{"formula": "orthorhombic TaNiB", "sg": "Pmmn", "xc": "PBEsol+DMFT at 600 K with a fixed double counting", "DMFT magnetic-ion character of the band-edge states (lesser of the two edge values, 0 if there is no gap or a broad band defines it) [%]": 0.00, "electronic heat capacity coefficient by DMFT [mJ/(mol K²)]": 3}